Computed values

At the r2SCAN meta-GGA level, AuCu3-type PuPd3 shows a largest spin magnetic moment in an atom-centered sphere of 4.62 μ_B. Experiment gives PuPd3 (Pm-3m) an ordered moment of 0.8 μB (for Pu).
According to r2SCAN meta-GGA, Mo2RhAg intermetallic in Pmmm has a ΔEf of 0.24 eV per atom.
According to r2SCAN+U, Ru2VO6 in P21 has a density ρ of 6.31 g/cm3 and an energy above the convex hull of competing phases of 10 meV/atom.
At the r2SCAN+rVV10 level, C19H12BrN3O2 in P-1 shows an electric field gradient (EFG) Vzz at bromine nuclei of 72.4 ×10²¹ V/m², an electric field gradient asymmetry η at the bromine nucleus of 0.12, a Br quadrupolar coupling constant CQ (absolute value) of 540 MHz and a maximum bromine nuclear quadrupole resonance (NQR) frequency of 271 MHz.
At the HSE06 hybrid DFT level, the Mg_Ti–Mg_Ti center in anatase (titanium(IV) oxide) (remark: the host may rearrange around Mg_Ti–Mg_Ti(0)) shows a pair binding energy for Mg_Ti^0 + Mg_Ti^0 -> (Mg_Ti-Mg_Ti)^0 (energy released on pairing) of 0.93 eV.
At the r2SCAN with HSE06 band edges level, S_F in Ag2Zn3F8 (silver zinc fluoride) in C2/m (Wyckoff position 4i (0.1, 0, 0.67), at the chemical potential limit that most favours the defect) (remark: further charges may be stable) shows a charge-state 0 formation energy (EF at the VB maximum) of 1.63 eV and a charge-state -1 formation energy (EF at the VB maximum) of 3.68 eV.
According to r2SCAN+U, Ca2NiSbO6 in P-1 (remark: the magnetic order is undecided) has a highest magnetic moment on any atom of 1.10 μ_B, a Js of 0.10 T and a ferromagnetic stabilization energy relative to the lowest competing magnetic order of 1 meV per magnetic atom.
At the r2SCAN meta-GGA level, Pd6SnBi2 intermetallic in I4mm shows a product of resistivity and electron mean free path along the least favourable axis of 34.9 ×10⁻¹⁶ Ω m².
According to r2SCAN+rVV10, K2CuTaSe4 (potassium copper tantalum selenide) in Fddd has a mean atoms-in-molecules (AIM) basin volume for K of 22.6 Å3, a mean atoms-in-molecules (AIM) basin volume for Cu of 15.0 Å3, a mean atoms-in-molecules (AIM) basin volume for Ta of 15.6 Å3 and a mean atoms-in-molecules (AIM) basin volume for Se of 38.0 Å3.
At the r2SCAN meta-GGA level, Ba3Rh(CN)3 in P63/m (at 300 K) shows a median group velocity vg of the heat carriers of 1.8 km s⁻¹.
According to r2SCAN meta-GGA, Ra2YMoO6 in Fm-3m (+0.75% biaxial strain in the (001) plane) has a density ρ of 7.913 g/cm3, a mean NN distance of 2.212 Å, a shortest Ra–X distance (X in the first shell) of 3.005 Å, a longest Ra bond length in the first coordination shell of 3.022 Å and an out-of-plane strain ε⊥ for the (001) orientation of -0.429 %.
At the DFT-LDA level, TiIr4Al5 in P4/mmm (remark: doubtful: it includes the strain energy of another functional's geometry) shows a ΔEf of -0.89 eV per atom.
At the HSE06 hybrid DFT level, Cm6ZrO12 in R-3 shows a theoretical spin-resolved band gap (one channel) of 5.59 eV.
At the r2SCAN+rVV10 level, Rb3FeS3 (rubidium iron sulfide) in P21/c (at T = 300 K) shows an a-axis κph within one 100 nm crystallite of 0.38 W/m·K, a b-axis κph within one 100 nm crystallite of 0.33 W/m·K and a κL ∥ c (within one 100 nm grain) of 0.37 W/m·K.
According to r2SCAN meta-GGA, Sc3Ni4As4 in Pm has a plasma frequency of 2.61 eV, an rms band velocity at the Fermi level of 2.58 ×10⁵ m/s, a figure of merit ρ0λ of 19.7 ×10⁻¹⁶ Ω m², a minimum unscreened plasma frequency of 1.98 eV, a max. plasma freq. of 3.39 eV and a best-axis ρλ of 11.3 ×10⁻¹⁶ Ω m².
At the r2SCAN+rVV10 level, C8H6CrO4 in P-1 shows an effective hole mass 16° away from the [101] direction of 25 m_e.
At the HSE06 hybrid DFT level, Bi_Ba in Ba2BiInS5 (barium bismuth indium sulfide) in Cmc21 (4a (0, 0.11, 0)) shows a (0/+) level relative to the valence band maximum of 1.92 eV and a (0/+) level's depth below the conduction band minimum of 0.35 eV.
According to r2SCAN meta-GGA, Pd3Cd intermetallic in I4/mmm has a Pd 4d partial density of states at the Fermi level per eV per Pd atom of 0.55 and a Cd 4d partial density of states at the Fermi level per eV per Cd atom of 0.008.
According to r2SCAN+rVV10 with HSE06 band edges, P-3m1 MgI2(0001) on F-43m AlAs(111)A has a valence band discontinuity ΔEv (positive if higher in MgI2) of -2.22 eV and a conduction band discontinuity ΔEc (positive if higher in MgI2) of -0.06 eV.
At the r2SCAN meta-GGA level, LaScNi2Ga2 in P-3m1 shows a σ_abs/V for a small spherical nanoparticle in water at λ = 400–700 nm of 20 μm²/μm³ and a σ_abs/V for a small spherical nanoparticle in water at λ = 700–1350 nm of 6.3 μm²/μm³.
According to r2SCAN+rVV10, CsScGeSe3 in P21/m has an electric field gradient (EFG) Vzz at cesium nuclei of -9.19 ×10²¹ V/m², an electric field gradient asymmetry η at the cesium nucleus of 0.62, a Cs quadrupolar coupling constant CQ (absolute value) of 0.762 MHz, a maximum cesium nuclear quadrupole resonance (NQR) frequency of 0.157 MHz, an electric field gradient (EFG) Vzz at scandium nuclei of -0.23 ×10²¹ V/m² and an electric field gradient asymmetry η at the scandium nucleus of 0.89.
At the r2SCAN meta-GGA level, Sr2Pt4SbAs3 in P-4m2 shows an imaginary part of the interband dielectric function at 0.5 eV of 75, an imaginary part of the interband dielectric function at 0.75 eV of 32, an imaginary part of the interband dielectric function at 1 eV of 24, an imaginary part of the interband dielectric function at 1.25 eV of 24, an imaginary part of the interband dielectric function at 1.5 eV of 20 and an imaginary part of the interband dielectric function at 2 eV of 11.
According to r2SCAN+rVV10, Ba9Ir2 intermetallic in Im-3 (remark: the magnetic order is undecided) has a highest magnetic moment on any atom of 0.15 μ_B, a Js of 0.02 T and an abs((N_↑ − N_↓)/(N_↑ + N_↓)) at EF of 21 %.
At the a dielectric-dependent hybrid + SOC level, the β-Ga2O3/β-(Al0.375Ga0.625)2O3 heterojunction grown on β-Al0.5In0.25Ga1.25O3(001) (remark: this method failed a lab check: barrier for holes) shows a valence band discontinuity ΔEv (positive if higher in β-Ga2O3) of 0.021 eV.